Calculated properties

La2Bi4O9 in C2 was studied in GW (G0W0@r2SCAN), where its calculated electronic band gap equals 2.76 eV. Within dielectric-dependent PBE0, amorphous AlBN2 on InGaAs2 (remark: a learned potential made the glass; this method failed its lab check) is found to have a calculated band gap of the dielectric of 4.652 eV. Within r2SCAN, Sc6BiP2Se3 in C2/m is found to have a Vzz at the Bi nucleus of -5.83 ×10²¹ V/m², a Bi-site field-gradient asymmetry parameter of 0.31, a magnitude of e²qQ/h at the Bi site of 59.5 MHz, a highest zero-field quadrupole resonance frequency of the Bi nuclei of 9.84 MHz, a Vzz at the P nucleus of -0.54 ×10²¹ V/m² and a P-site field-gradient asymmetry parameter of 0.32. Cd2HgZnTe4 in Cm was studied in HSE06, where its volume per atom equals 33.7 Å3/atom.